Simulation summary

Compound & Space group & System & Theory & Remark & Result \\
\hline
triclinic BaCoS2O8 & P-1, no. 2 & - & r2SCAN+U & - & magnetic moment 0.0 μB/atom \\
SnO2(100)/rhombohedral Al2O3(0001) interface & - & - & r2SCAN+rVV10 & - & work of separation 0.834 J/m²; shortest distance across 1.88 Å; interface dipole 0.128 eV \\
Ni5InSe8 & F-43m & - & r²SCAN & - & electrons per atom (filled shells, Ni 3d) 8.6; band centre from the Fermi level (filled shells, Ni 3d) -2.56 eV; electrons per atom (filled shells, In 5s) 1.0; band centre from the Fermi level (filled shells, In 5s) -7.07 eV; electrons per atom (filled shells, In 5p) 1.7; electrons per atom (filled shells, Se 4p) 4.6 \\
trigonal Sn3SeTe2 & P-3m1, no. 164 & -0.5% uniaxial strain along [0001] & r²SCAN & - & energy relative to the unstrained cell 0.115 meV/atom; uniaxial stress, positive in tension -0.228 GPa \\
tetragonal CuLiO & I4/mmm, no. 139 & Mn atom occupying a Li lattice site & r2SCAN with HSE06 band edges & - & transition level above valence band (+1/0) 1.73 eV; transition level below conduction band (+1/0) 0.56 eV \\
cubic Ru3Si & Fm-3m, no. 225 & on the lattice of Fe3Si & r²SCAN & - & theoretical band gap 0.0 eV \\
hexagonal In3Ir2Y3 & P-62m, no. 189 & - & PBEsol with spin–orbit coupling & - & resistivity at 300 K 66 μΩ cm \\
6H-A NiBa3Sb2O9 & - & at 300 K & r2SCAN+U & - & lattice thermal conductivity within one 100 nm grain (a) 2.1 W/(m K); lattice thermal conductivity within one 100 nm grain (b) 2.1 W/(m K); lattice thermal conductivity within one 100 nm grain (c) 2.0 W/(m K) \\
PdSi(011)/BaO(100) interface & - & - & r2SCAN+rVV10 & this method failed a lab check: work of separation & work of separation 1.27 J/m² \\
C2/m As2Te3(001) on Fd-3m C(100) & - & - & r2SCAN+rVV10 & - & shortest distance across 1.82 Å \\
C12H12N2O7 & P21212 & - & HSE & - & theoretical least direct gap 4.35 eV; theoretical band gap with spin-orbit coupling 3.92 eV \\
monoclinic C6H6Li2O6 & C2/m, no. 12 & - & r2SCAN+rVV10 & without LO-TO splitting & highest zone-center phonon 3515 cm-1 \\